Calculated properties

With r2SCAN with HSE06 band edges, we obtain for Zn on Ag's site in AgZnPO4 (P21/c) (in the growth that favours it most) (remark: further charges may be stable) a formation energy (E<sub>F</sub> = E<sub>g</sub>/2) of 1.04 eV.

With r2SCAN+rVV10 with HSE06 band edges, we obtain for the point defect Si<sub>Al</sub> in AlGaBaTe<sub>4</sub> (P4/nbm, no. 125) (optimal growth conditions for forming the defect) a formation energy (E<sub>F</sub> = E<sub>g</sub>/2) of 0.17 eV.

Calculations on the point defect Cl<sub>O</sub> in BiY<sub>3</sub>O<sub>7</sub> (P-1, no. 2) (Wyckoff position 2i (0.07, 0.65, 0.62), chemical potentials set by the decomposition products) with r2SCAN with HSE06 band edges (remark: further charges may be stable) yield a formation energy (E<sub>F</sub> = E<sub>g</sub>/2) of 2.46 eV.

Calculations on the point defect H<sub>i</sub> in zirconium(IV) molybdate (C2/m, no. 12) (optimal growth conditions for forming the defect) with r2SCAN+rVV10 with HSE06 band edges (remark: further charges may be stable) yield a formation energy (E<sub>F</sub> = E<sub>g</sub>/2) of -0.33 eV.

Calculations on the point defect Sb<sub>Sn</sub> in 1T-SnSeS (optimal growth conditions for forming the defect) with r2SCAN+rVV10 with HSE06 band edges yield a formation energy (E<sub>F</sub> = E<sub>g</sub>/2) of 0.34 eV.

Calculations on the point defect v<sub>In</sub> in In<sub>5</sub>Bi<sub>3</sub>S<sub>12</sub> (C2/m, no. 12) (2c position, (x, y, z) = (0, 0, 0.5), growth chemical potentials minimizing the defect's E<sub>form</sub>) with r2SCAN with HSE06 band edges (remark: further charges may be stable) yield a formation energy (E<sub>F</sub> = E<sub>g</sub>/2) of 0.92 eV.

Calculations on the point defect Mg<sub>In</sub> in InBiBa<sub>2</sub>S<sub>5</sub> (Cmc2<sub>1</sub>, no. 36) (optimal growth conditions for forming the defect) with r2SCAN+rVV10 with HSE06 band edges (remark: further charges may be stable) yield a formation energy (E<sub>F</sub> = E<sub>g</sub>/2) of -0.09 eV.

Calculations on P vacancy in CuPt-ordered InGaP2 (R3m) (site 3a at 0 0 0.62, in the growth that favours it most) with r2SCAN with HSE06 band edges yield a formation energy (E<sub>F</sub> = E<sub>g</sub>/2) of 1.53 eV.